{"compound": "Co2SiZn", "space_group": "#123", "method": "PBEsol+DMFT", "electronic specific-heat coefficient γ [mJ/(mol K²)]": 7.844}
{"compound": "C2CuN2Se2", "space_group": "#12", "system": "at a pressure of 1 GPa", "method": "PBEsol+DMFT", "electronic specific-heat coefficient γ [mJ/(mol K²)]": 6.314}
{"compound": "Ta3Ti2CN4", "space_group": "P-6m2", "method": "PBEsol+DMFT", "electronic specific-heat coefficient γ [mJ/(mol K²)]": 11.04}
{"compound": "V3N", "space_group": "P6322", "system": "on the lattice of Co3N", "method": "PBEsol+DMFT", "electronic specific-heat coefficient γ [mJ/(mol K²)]": 14.192}